* La2P3N7 (C2/c), T = 600 K: r²SCAN median mean free path of heat carriers 54 nm, median group velocity vg of the heat carriers 3.7 km/s, median lifetime of heat-carrying phonons 11 ps
* H3OCdCl3 (Pnma): r2SCAN+rVV10 energy above the hull (EAH) 26 meV/atom, crystal binding energy relative to isolated atoms 3.01 eV/atom, D_calc 2.99 g/cc
* Sr5LaN4 (C2/m): r²SCAN shortest Sr–N distance 2.51 Å, shortest La–N distance 2.66 Å
* AcHTe (P-6m2): r2SCAN+rVV10 electron effective mass in the ab plane 0.23 m0, effective electron mass in the c direction 0.51 m0
* GeCu3 (P63/mmc): r²SCAN density of states within about 0.2 eV of the Fermi energy 0.268 states/eV per atom
* Al2Ga3AsSb4 (Imm2), uniaxial strain ∥ [010]: -0.75%: PET-OMat-S (machine-learned potential) (remark: without LO-TO splitting) maximum zone-center phonon frequency (no LO-TO splitting) 335 1/cm
* KSbO3-type Ir3La3O11(110) slab: r²SCAN surface energy σ 1.3 J/m²
* MoVTe4 (Cm): r2SCAN+rVV10 ⟨q_Bader⟩(V) 1.05 e, ⟨q_Bader⟩(Mo) 0.57 e, ⟨q_Bader⟩(Te) -0.40 e
* BaMgPF (P4/nmm), electrons: HSE06+SOC 900 K Seebeck coefficient when doped to 1e+18 carriers per cubic centimeter -568 μV/K, 900 K Seebeck coefficient when doped to 1e+19 carriers per cubic centimeter -371 μV/K, 900 K Seebeck coefficient when doped to 1e+20 carriers per cubic centimeter -188 μV/K, 900 K Seebeck coefficient when doped to 1e+21 carriers per cubic centimeter -72 μV/K
* Ga12NiHo4(110) slab (Im-3m), top layer half a layer of Ga, then Ho2Ga2: r²SCAN vacuum work function 4.0 eV
* La2SeF4 (P42/mnm): r²SCAN electron effective mass in the ab plane 5.0 m0, effective electron mass in the c direction 1.2 m0
* monolayer InOCl stacked on monolayer ZrNI: r2SCAN+rVV10 (remark: unreliable, as it has next to no gap) binding energy per unit area 10.8 meV Å⁻², vertical distance between the layers 3.50 Å